ordered Sr1.5Ca0.5TlN in Amm2
functional: r²SCAN
total solar absorptance of a smooth, flat surface: 52 %
LSPR quality factor −ε′/ε″ (λ = 633 nm): 0.00
reflectance R at λ = 633 nm: 45 %
T_vis (daylight, 10 nm thick film): 46 %

Ir1 Sn4 Tc1 in P4/mmm
functional: PBE
magnetization M: 0.00 μ_B/atom

Sb4SSe2Te3 in Cm, sheet, 1 layer
functional: PBE+D3
energy of cleavage: 0.36 J m⁻²

Na1 O4 Sr1 V1 in P3
functional: r²SCAN+U
crystal density: 3.76 g/cm3
energy above the convex hull of competing phases: 31 meV/atom

Hf2CH2 in P-3m1
functional: r²SCAN
crystal density: 12.12 g/cm3
energy above the convex hull of competing phases: -137 meV/atom
cohesive energy: 5.89 eV atom⁻¹
density of states at the Fermi level: 0.11 per eV per atom

Bi1 Mg2 Rb2 Sb1 in P4mm
functional: rev-vdW-DF2
average volume per atom: 34.5 A^3/atom

Mg1 O6 Pb2 Re1 in Fm-3m
functional: r²SCAN, for the best-conducting or the mean polarisation
lowest plasmon energy for the electric field along the most conductive direction or averaged over directions: 0.92 eV

rhombohedral Zn3B7O13Cl boracite
functional: r²SCAN+rVV10
εs: 7.8

B2 Ca3 Mg1 Rh6 in R-3m
functional: r²SCAN
E_f: -0.55 eV atom⁻¹

O2 Tc1 in I4_1/amd
functional: PBEsol
average volume per atom: 12.1 A^3/atom

Ge1 S1, two-dimensional crystal, biaxially strained in plane by +0.5%
functional: HSEsol
remark: doubtful: the k-points may have missed a band edge, or a crossing of bands
calculated band gap Eg: 2.45 eV

Ga1 I1 Te1 in Pnnm
functional: a calculation of effective masses (r²SCAN on HSE06+D3's structure, without spin-orbit coupling)
average hole effective mass: 0.86 mₑ
m*_DOS,e: 1.00 mₑ
electron effective mass in the lightest direction: 0.27 mₑ
heaviest principal electron mass: 1.26 mₑ
interband spacing to the next-higher band at the electron band edge: 0.21 eV
m*_DOS,h: 1.55 mₑ